First-principles data

Task: estimate the r²SCAN result for alpha-V2Zn2O7 (C2/c).
Answer: average Zn-site bond length (5 nearest neighbors) 2.019 Å